Calculated properties

At the r2SCANh level, Na2MnGe2Se6 (I4/mcm) (remark: in its own antiferromagnetic order) shows a magnetic moment of 0.00 μB/formula unit.